Calculated properties

* Sr$_2$SI$_2$ in R-3m, #166: r²SCAN+rVV10 volume of the unit cell (hexagonal axes) 553.7 Å³, number of formula units Z 3, volume per atom 36.91 Å³
* W$_2$Nb$_2$GeSi$_7$ in P4mm, #99: GGA-PBEsol volume of the conventional unit cell 168.9 Å³, number of formula units Z 1
* Rb$_2$PtP$_2$ in Cmcm, #63: r²SCAN volume of the unit cell (20 atoms) 581.4 Å³
* HfZrNb2 in Cmm2: r²SCAN volume of the conventional unit cell 162.4 Å³, number of formula units Z 2
* GaAl in Cmmm: GGA-PBEsol volume of the conventional unit cell 271.2 Å³, number of formula units Z 8
* Al$_4$P$_2$AsSb in Cm, #8: MACE-MPA-0 (machine-learned potential) unit cell volume 371.3 Å³, number of formula units Z 2, volume per atom 23.21 Å³
* Sc$_2$Cr$_2$Ge$_2$C in C2/m, #12: r²SCAN unit cell volume (14 atoms) 213.9 Å³
* MgMoS$_4$ in P2/c, #13: PET-OMAD-S (machine-learned potential) unit cell volume 237.8 Å³, number of atoms in the cell 12
* Th$_2$Zn in I4/mcm, #140: GGA-PBE cell volume (12 atoms) 324.5 Å³, volume per atom 27.04 Å³
* RbTl$_3$I$_4$ in Cmmm, #65: vdW-DF3-opt1 unit cell volume 680.3 Å³, number of atoms in the cell 16
* Ge3Sn3Se5Te in C2/m: GGA-PBEsol unit cell volume (24 atoms) 594.1 Å³
* Cr$_2$MoAu$_{12}$ in I4/m, #87: GGA-PBEsol cell volume 493.8 Å³, number of formula units Z 2
* Li$_2$EuSiO$_4$ in I-42m, #121: r²SCAN unit cell volume 176.8 Å³, number of formula units Z 2
* ScAl$_6$BSb$_8$ in P3m1, #156: r²SCAN cell volume V (16 atoms) 461.1 Å³
* ZrHfMo$_2$Si$_4$ in Pmm2, #25: r²SCAN conventional cell volume 132.0 Å³, number of formula units Z 1
* Sr$_4$Ir$_4$AlSnSi$_2$ in I4mm, #107: r²SCAN conventional cell volume (24 atoms) 573.9 Å³
* Mn$_3$Sn in Pm-3n, #223: GGA-PBEsol (remark: not the ground state) cell volume V 104.7 Å³, number of formula units Z 2, volume per atom 13.09 Å³
* BaTi2V2O9 in Pmmn: PBE+U cell volume V (Z = 2) 355.6 Å³
* BaMg$_2$AgIn in I4mm, #107: SOGGA volume of the conventional unit cell 271.9 Å³, number of atoms in the cell 10
* Sc$_3$YAlN$_5$ in R3m, #160: PET-MAD-S 1.6 (machine-learned potential) cell volume V (hexagonal axes) 339.6 Å³, number of formula units Z 3, volume per atom 11.32 Å³
* C5H6NO3P in Pna21: r²SCAN+rVV10 cell volume V 609.3 Å³, number of atoms in the cell 64, volume per atom 9.520 Å³
* AgSn$_2$ in I4/mmm, #139: GGA-PBEsol cell volume V (Z = 2) 137.5 Å³, volume per atom 22.92 Å³
* TaNbS8 in Cc: r²SCAN volume of the conventional unit cell (40 atoms) 972.0 Å³, volume per atom 24.30 Å³
* BaMg$_2$Cu$_4$Ge$_2$ in P4/mmm, #123: GGA-PBEsol conventional cell volume 158.7 Å³, number of formula units Z 1, volume per atom 17.63 Å³
* Sr$_2$Si$_5$N$_8$ in Pnma, #62: r²SCAN cell volume V (60 atoms) 727.8 Å³, volume per atom 12.13 Å³
* ScAgTiS$_4$ in Imma, #74: PET-OMAD-S (machine-learned potential) unit cell volume 556.4 Å³, number of formula units Z 4, volume per atom 19.87 Å³
* TaMo$_{10}$ in C2/m, #12: r²SCAN unit cell volume (Z = 2) 348.1 Å³, volume per atom 15.82 Å³
* YOs2C2 in P-3m1: r²SCAN cell volume V 66.30 Å³, number of formula units Z 1
* SiO$_2$ in C222$_1$, #20: SCAN+rVV10 cell volume V 344.7 Å³, number of formula units Z 8
* Ba$_4$Si$_3$Ge$_9$ in Cm, #8: GGA-PBEsol unit cell volume 730.3 Å³, number of formula units Z 2, volume per atom 22.82 Å³
* double perovskite Y$_2$CoMnO$_6$: r²SCAN+U cell volume V 219.6 Å³, number of atoms in the cell 20
* SrScPuO$_6$ in P-31c, #163: r²SCAN+U unit-cell volume (18 atoms) 273.8 Å³